Task: estimate the DFT-PBEsol result for Cs2RbAlF6 [Fm-3m].
Answer: lowest optical phonon at the zone centre (negative if imaginary) 45.93 cm⁻¹, mean electronic relative permittivity 2.296, long-wavelength refractive index (mean over directions) 1.515 and birefringence (extraordinary less ordinary index) 0.000

Task: estimate the SevenNet-0 (machine-learned potential) result for Cu2HgPbS4 [No. 121].
Answer: lowest optical phonon at the zone centre (negative if imaginary) 36.86 cm⁻¹

Q: What does DFT-HSE06 give for NbTiGe2 [No. 10]?
A: The lowest optical phonon at the zone centre (negative if imaginary) is 56.59 cm⁻¹.

Task: estimate the GFN1-xTB (tight binding) result for Al3P2As [No. 119].
Answer: lowest optical phonon at the zone centre (negative if imaginary) 81.66 cm⁻¹